Simulation summary

SevenNet-0 (machine-learned potential) predicts that Y2NiAlO6 [R-3] has a conventional cell volume (hexagonal axes, 30 atoms) of 324.8 Å³.
r2SCAN gives Pd [Fm-3m] a volume of the unit cell (4 atoms) of 59.86 Å³ and a volume per atom of 14.97 Å³.
MACE-MPA-0 (machine-learned potential) predicts that Nb9Ta2 [C2/m] has a cell volume V (22 atoms) of 402.5 Å³ and a volume per atom of 18.29 Å³.
r2SCAN gives In4N3P [Cm] a volume of the unit cell (Z = 2) of 285.9 Å³.
PBEsol gives HfSi [Fm-3m] a unit-cell volume (Z = 4) of 148.9 Å³.
r2SCAN predicts that FeLiO6Sn2 [R3] (remark: not the ground state) has a volume of the conventional unit cell (hexagonal axes, Z = 3) of 334.5 Å³.
MACE-MPA-0 (machine-learned potential) gives Al2CoRh [P4/mmm] a cell volume (16 atoms) of 202.4 Å³.
PBEsol gives CoGe2Ni2Pt [P4mm] a volume of the conventional unit cell of 75.93 Å³, a number of formula units Z of 1 and a volume per atom of 12.65 Å³.
LDA predicts that Mo5W2 [I4/mmm] has a cell volume (14 atoms) of 212.6 Å³.
PBEsol gives Bi7O12Sb [P1] a cell volume V of 349.7 Å³ and a number of atoms in the cell of 20.
PET-OMAD-S (machine-learned potential) predicts that ScHf2VC4 [P2/m] has a cell volume of 89.97 Å³, a number of atoms in the cell of 8 and a volume per atom of 11.25 Å³.
r²SCANh gives RbTlHg2Sb2 [P-3m1] a unit-cell volume (Z = 1) of 208.5 Å³.
r²SCAN+U+rVV10 predicts that I6MgRbV [C2] has a volume of the conventional unit cell (Z = 2) of 741.2 Å³.
Stillinger-Weber (force field) gives CdS3Te2Zn4 [P1] a unit cell volume of 241.7 Å³, a number of formula units Z of 1 and a volume per atom of 24.17 Å³.
r²SCANh gives antimony sesquioxide [Fd-3m] a unit-cell volume of 1444 Å³ and a number of atoms in the cell of 80.
LDA predicts that Ag2CdSnSe2S2 [Pm] has a unit cell volume of 198.0 Å³ and a number of atoms in the cell of 8.
LDA predicts that GaSc2Au [Fm-3m] has a unit-cell volume (Z = 4) of 289.6 Å³ and a volume per atom of 18.10 Å³.
SCAN predicts that AgGa2NaTe4 [I-4] has a volume of the conventional unit cell of 512.5 Å³ and a number of formula units Z of 2.
LDA predicts that tugarinovite (molybdenum(IV) oxide) has a volume of the conventional unit cell of 127.4 Å³ and a number of formula units Z of 4.
HSE06 gives Ca3Ga4O9 [Cmm2] a cell volume V of 1288 Å³, a number of formula units Z of 6 and a volume per atom of 13.42 Å³.
optB88-vdW gives ZrTaRu2 [P4/mmm] a conventional cell volume (4 atoms) of 66.81 Å³.
PET-OMat-S (machine-learned potential) predicts that Al2CuTi [P4mm] has a volume of the conventional unit cell of 59.98 Å³, a number of formula units Z of 1 and a volume per atom of 15.00 Å³.
PET-OMat-S+D3(BJ) (machine-learned potential) predicts that AgAlMnTe3 [Cm] (remark: not the ground state) has a unit cell volume of 360.5 Å³, a number of atoms in the cell of 12 and a volume per atom of 30.04 Å³.
r2SCAN predicts that FeNiO5P [Pnma] has a cell volume (32 atoms) of 343.7 Å³ and a volume per atom of 10.74 Å³.